Task: estimate the r²SCAN+U result for V2O3F in No. 38.
Answer: per-atom electron population of the occupied V(3d) states 3.0, occupied V 3d band centre relative to the VBM -3.08 eV, per-atom electron population of the occupied O(2p) states 4.9, occupied O 2p band centre relative to the VBM -4.27 eV, per-atom electron population of the occupied F(2p) states 5.6 and occupied F 2p band centre relative to the VBM -6.12 eV

Q: What does DFT-r2SCAN give for Eu4B4O11F2 in No. 15?
A: The band-gap shift per unit pressure is 9.9 meV/GPa, the theoretical volume deformation potential of the band gap aV is -1.38 eV, the theoretical change in the smallest direct energy gap per unit volumetric strain is -1.37 eV, the fractional change in magnetic moment per fractional change in volume is 0.18 and the bulk modulus of elasticity is 139 GPa.